Calculated properties

revPBE0 run on Zn3Cd5S8 (Pm) finished: calculated smallest direct gap = 3.188 eV
r²SCAN run on V4RuRh4 (I4/mmm) finished: electronic density of states at the Fermi level N(EF) = 0.88 per eV per atom
r²SCAN+rVV10 with HSE06 band edges run on P6/mmm YB2(11-20) on R-3m RbLaO2(10-14) (remark: this method failed a lab check: a barrier's change between two metals on one substrate) finished: electron injection barrier = 1.06 eV, hole injection barrier = 3.68 eV
r²SCAN run on LiPd2Sn (Fm-3m) finished: bare plasma frequency ωpl = 7.62 eV, r.m.s. Fermi speed = 9.65 ×10⁵ m/s, ρ0λ product = 8.29 ×10⁻¹⁶ Ω m²
r²SCAN+U run on TlPuCl5 (C2/c) finished: E above hull = 54 meV per atom, density ρ = 4.38 g/cm3
HSE run on Cs2GeCl3Br (I4mm) finished: calculated band gap Eg = 2.36 eV
r²SCAN run on zircon-type ErVO4 finished: first-neighbor distance r(V–O) = 1.71 angstrom, first-neighbor distance r(Er–O) = 2.27 angstrom
r²SCAN+rVV10 run on C10H12N4OS (P-1) finished: electron DOS mass mde = 5.0 m0, effective density of states in the conduction band at 300 K = 2.8e+20 cm⁻³, spacing of the two lowest CBs = 0.19 eV, hole mass = 6.4 m0, hole density-of-states effective mass = 8.1 m0, effective density of states at the valence band edge at 300 K = 5.8e+20 cm⁻³
HISS run on Al4SbAs3 (P21) finished: lowest Γ-point phonon frequency excluding acoustic modes (imaginary reported as negative) = 84.30 1/cm
r²SCAN run on Y2Mg3Al2 (Cmmm) finished: bare plasma frequency ωpl = 3.42 eV, r.m.s. Fermi speed = 4.61 ×10⁵ m/s, ρ0λ product = 21.6 ×10⁻¹⁶ Ω m², lowest plasma frequency ωp = 2.55 eV, largest principal plasma frequency = 4.15 eV, electrical resistivity times electron mean free path (ρ·λ) for transport along the best axis = 14.9 ×10⁻¹⁶ Ω m²
r²SCAN+rVV10 shifted to the HSE06 gap run on C14H14CdN2O5 (P-1) finished: n(589 nm) at 32° from the a axis = 1.69, index of refraction at 589 nm along a principal axis tilted 58° from b = 1.74, refractive index at 589 nm at 28° to the c axis = 1.92
r²SCAN run on scheelite-type LiLuF4 finished: bulk elastic modulus = 93 GPa [lab value: bulk modulus 85 GPa (scheelite, 298 K, Birch-Murnaghan fit, synchrotron powder XRD)]
r²SCAN run on Cu3VTe2Se2 (Cmm2), T/K = 300 finished: a-axis lattice thermal conductivity of a single 100 nm grain = 3.4 W m-1 K-1, b-axis lattice thermal conductivity of a single 100 nm grain = 3.1 W m-1 K-1, c-axis lattice thermal conductivity of a single 100 nm grain = 2.9 W m-1 K-1
r²SCAN run on Li4Yb3Ge2N6 (C2/m) finished: first-neighbor distance r(Ge–N) = 1.82 angstrom, first-neighbor distance r(Li–N) = 1.94 angstrom, first-neighbor distance r(Yb–N) = 2.41 angstrom
r²SCAN run on LaCuSi (P63/mmc) finished: resistivity ρ at 300 K = 49.0 uOhm cm
AM05 run on TiGe (P21/m) finished: density of electronic states g(E) within roughly 0.4 eV on either side of the Fermi level = 0.554 states/eV per atom
r²SCAN run on Mg3RhSn3 (P63/mmc) finished: density of states at the Fermi level with spin-orbit coupling = 0.27 per eV per atom
HSE run on NdPdP (P63/mmc) (remark: 4f levels left out) finished: calculated band gap Eg = 0.00 eV
r²SCAN shifted to the HSE06 gap run on tarbuttite (Zn2(PO4)(OH)) finished: direct optical absorption onset E_onset at 1 μm⁻¹ = 6.05 eV, calculated absorption onset energy minus bandgap = 0.67 eV, direct optical absorption onset E_onset at 10 μm⁻¹ = 7.16 eV, optical absorption coefficient for vertical transitions at a wavelength of 589 nm = 0.00 per μm, ideal PCE at 0.5 μm absorber thickness (direct transitions only) = 0.0 %
r²SCAN with HSE06 band edges run on LiMg4Os2H13 (P63/mmc), Mg_Li center (remark: further charges may be stable) finished: zero-phonon line for hole capture in charge state 0 = 4.20 eV, Franck–Condon relaxation energy on hole trapping by the 0 charge state = 0.60 eV, mean phonon energy ħω for hole capture at q = 0 = 61 meV, HR factor S, lower limit (h⁺ capture, charge state 0) = 9.8, classical barrier height Eb for nonradiative h⁺ capture at q = 0 = 5.34 eV, PL peak position for radiative hole capture by the 0 charge state = 3.59 eV
DFT-LDA run on BaIn4Sb2 (C2/m), +2.25% shear strain between [001] and [010] finished: density of electronic states g(E) within roughly 0.2 eV on either side of the Fermi level = 0.299 states/eV per atom
r²SCAN run on MgTi2Ta (P4/mmm) finished: magnitude of the Ti spin magnetic moment with spin-orbit coupling = 0.66 μ_B
r²SCAN run on Ca2Si5N8 (Cc), at 300 K finished: percentage ratio of third-order to harmonic forces under classical thermal sampling = 12, four-phonon percentage of the total scattering rate of heat-carrying phonons = 9, percentage of lattice thermal conductivity from wave-like tunnelling = 11
r²SCAN run on Li3Ba2NbN4 (C2/c) finished: cell volume per atom = 15.4 Å³ per atom